Computed values

compound & symmetry & system & functional & mean outward relaxation of the nearest neighbours around the defect [Å] & max. displacement of host atoms [Å] \\
\hline
Sc-Ru-Ga compound Sc5Ru4Ga & P4/mmm, No. 123 & Va_Ru^0 center (site 2 of 2), 40-atom supercell & r²SCAN & 0.018 & 0.061 \\
Ga5AlP2Sb4 & P1 & neutral Ga vacancy (site 1 of 3), 24-atom cell & r²SCAN & -0.223 & 0.357 \\
cubic inverse perovskite SnBa3N & - & Va_N^0 center, 40-atom supercell & r²SCAN & 0.270 & 0.270 \\
Al3Ga4AsSb6 & P1, No. 1 & Va_Ga^0 center (site 3 of 4), 42-atom supercell & r²SCAN & -0.251 & 0.258 \\
Ni-Zn-Al compound NiZn2Al6 & P31m, No. 157 & Va_Al^0 center (4-fold site), 27-atom supercell & r²SCAN & -0.002 & 0.365 \\
Al7As2Sb5 & P1, No. 1 & Sb_Al^0 center (site 7 of 7), 42-atom supercell & r²SCAN & 0.261 & 0.429 \\
Nb-Ru-Fe compound NbRu2Fe & Fm-3m, No. 225 & Va_Ru^0 center, 32-atom supercell & r²SCAN & -0.062 & 0.086 \\
Y6Ge2BiTe3 & C2/m, No. 12 & Bi_Te^0 center (site 1 of 2), 36-atom supercell & r²SCAN & -0.022 & 0.029 \\